formula	space group	system	theory	remark	defect formation energy [eV]
ordered Sn<sub>0.0625</sub>Ge<sub>0.5625</sub>Si<sub>0.375</sub>	R3m	neutral vacant Si site (Va<sub>Si</sub>) (site 1 of 6), relative to the pure elements, supercell of 48 atoms	DFT-PBEsol	doubtful	2.32